Computed values

Formula, Space group, Case, Functional, Result
Ba₂Bi₂O₅, P2₁/c, Pb substitutional on Bi (PbBi), HSE06, transition level above valence band (+1/-1) 0.97 eV; transition level below conduction band (+1/-1) 2.04 eV
LaNiRhGaSn, P4/nmm, -, r2SCAN, interband ε2 (0.5 eV) 67; interband ε2 (0.75 eV) 37; interband ε2 (1 eV) 29; interband ε2 (1.25 eV) 22; interband ε2 (1.5 eV) 19; interband ε2 (2 eV) 18